Calculations on ordered Mg0.5Cd0.5S0.5Te0.25Se0.25 (space group Cmm2) with PET-OMAD-S (machine-learned potential) yield a conventional cell volume of 428.3 Å³ and a number of atoms in the cell of 16.
With PBEsol, we obtain for B4 Mg1 Nb1 (space group P6/mmm) a conventional cell volume of 55.92 Å³ and a number of atoms in the cell of 6.
Calculations on MnPSe3 (space group R-3) with r²SCAN+rVV10 yield a conventional cell volume (hexagonal axes) of 703.2 Å³, a number of atoms in the cell of 30 and a volume per atom of 23.44 Å³.
Calculations on NaScSe2 (space group P-3m1) with mBEEF yield a conventional cell volume of 93.37 Å³, a number of formula units Z of 1 and a volume per atom of 23.34 Å³.